Computed values

## NiB12H12 [C2/c]
r2SCAN+rVV10 results
energy above the convex hull: 0.0 meV per atom
cohesive energy Ec: 4.48 eV/atom
crystal density: 1.44 g/cm^3